First-principles data

rhombohedral Y₄AlSe₂ (yttrium aluminum selenide) (R3̄m, no. 166) / r2SCAN meta-GGA / weighted surface energy of the Wulff shape: 0.82 J/m^2 / flatness of the Wulff polyhedron: 1 / elongation of the Wulff shape: 1.08 / equilibrium morphology sphericity: 0.87 / nanoparticle formation energy (size 5 nm): -1.031 eV per atom